Compound; Space group; Case; Functional; Remark; Result
MgHgZn2S4; I-42m; Fe on Mg's site, in the growth that favours it most; r2SCAN with HSE06 band edges; -; "formation energy with Fermi level at valence band top (charge +2) -0.48 eV; formation energy with Fermi level at valence band top (charge +1) -1.07 eV; formation energy with Fermi level at valence band top (charge 0) 0.16 eV; formation energy with Fermi level at valence band top (charge -1) 2.92 eV"
CaHfIr2Al; I-4m2, #119; -; HSE12s; -; density of states within about 0.2 eV of the Fermi level 0.383 states/eV per atom
Pr3TbO6; R-3; -; Boltzmann equation in the hybrid HSE06; -; "share of the lattice thermal conductivity that is tunnelling between modes at 300 K by the Boltzmann equation in HSE06 4.97 %; ratio of the best direction's lattice thermal conductivity to the worst's at 300 K by the Boltzmann equation in HSE06 1.11; lattice thermal conductivity in its worst direction at 300 K by the Boltzmann equation in HSE06 8.44 W/(m K); mean width of the phonons, as a share of their frequency, in HSE06 at 300 K 1.9 %; mean lattice thermal conductivity in HSE06 at 300 K 9.04 W/(m K)"
hexagonal antiperovskite Ba3SbN; -; V_Sb, under the most favorable growth conditions for the defect; r2SCAN+rVV10 with HSE06 band edges; further charges may be stable; formation energy with Fermi level in mid gap 0.05 eV